DFT results

According to r2SCAN+U, Cs3MnO4 (Imm2) has a Cs 5p orbital occupancy per atom of 5.9, a barycentre of the filled part of the Cs 5p band referenced to the valence band edge E_v of -8.34 eV, a Mn 3d orbital occupancy per atom of 4.8, a barycentre of the filled part of the Mn 3d band referenced to the valence band edge E_v of -4.15 eV, an O 2p orbital occupancy per atom of 5.0 and a barycentre of the filled part of the O 2p band referenced to the valence band edge E_v of -2.64 eV.

According to r2SCAN+rVV10, Rb4SnBr6 (R-3c) has a Rb 4p orbital occupancy per atom of 6.0, a barycentre of the filled part of the Rb 4p band referenced to the valence band edge E_v of -10.22 eV, a Sn 5s orbital occupancy per atom of 1.9, a barycentre of the filled part of the Sn 5s band referenced to the valence band edge E_v of -4.87 eV, a Sn 5p orbital occupancy per atom of 1.5 and a Br 4p orbital occupancy per atom of 5.6.

At the r²SCAN level, YFe2Co2B (Cmm2) shows an Y 4d orbital occupancy per atom of 2.3, an occupied Y 4d band centre relative to E_F of -2.63 eV, a Fe 3d orbital occupancy per atom of 6.7, an occupied Fe 3d band centre relative to E_F of -2.71 eV, a Co 3d orbital occupancy per atom of 7.8 and an occupied Co 3d band centre relative to E_F of -2.48 eV.

According to r²SCAN, Ca2MnNi3Ge4 (P-4m2) has a Mn 3d orbital occupancy per atom of 5.6, an occupied Mn 3d band centre relative to E_F of -2.96 eV, a Ni 3d orbital occupancy per atom of 8.9, an occupied Ni 3d band centre relative to E_F of -2.02 eV, a Ge 4s orbital occupancy per atom of 1.5 and an occupied Ge 4s band centre relative to E_F of -8.86 eV.

At the r²SCAN level, AgMgCr2O8 (C2/m) shows an Ag 4d orbital occupancy per atom of 9.3, a barycentre of the filled part of the Ag 4d band referenced to the valence band edge E_v of -2.82 eV, a Cr 3d orbital occupancy per atom of 3.9, a barycentre of the filled part of the Cr 3d band referenced to the valence band edge E_v of -4.29 eV, an O 2p orbital occupancy per atom of 4.7 and a barycentre of the filled part of the O 2p band referenced to the valence band edge E_v of -2.93 eV.

According to r²SCAN, Y5CoGa2 (Pbam) has a Ga 4p orbital occupancy per atom of 2.5 and an occupied Ga 4p band centre relative to E_F of -1.49 eV.

At the r²SCAN level, CaCo2Ga2 (P4/nmm) shows a Co 3d orbital occupancy per atom of 8.0, an occupied Co 3d band centre relative to E_F of -1.66 eV, a Ga 4s orbital occupancy per atom of 1.3, an occupied Ga 4s band centre relative to E_F of -6.61 eV, a Ga 4p orbital occupancy per atom of 2.6 and an occupied Ga 4p band centre relative to E_F of -2.67 eV.

At the r2SCAN+rVV10 level, KPbLaBr6 (P-31c) shows a K 3p orbital occupancy per atom of 6.0, a barycentre of the filled part of the K 3p band referenced to the valence band edge E_v of -11.92 eV, a Pb 6s orbital occupancy per atom of 2.0, a barycentre of the filled part of the Pb 6s band referenced to the valence band edge E_v of -5.96 eV, a Pb 6p orbital occupancy per atom of 1.3 and a La 5d orbital occupancy per atom of 1.6.